Calculated properties

When Sn2TiTe6 in R-3, no. 148 (R-3-type order, 33% pairs of dissimilar atoms) is calculated with MS-B86bl (remark: doubtful: it includes the strain energy of another functional's geometry), the energy measured from that of the R-3 ordering with an unlike-pair fraction of 67% is -3.126 meV per atom.